Task: estimate the r2SCAN+U, with PBEsol+U's ε∞ result for Bi2CoMnO6 [C2/c].
Answer: highest vibration at Γ, with the longitudinal shift 626 cm⁻¹ and largest principal refractive index 3.10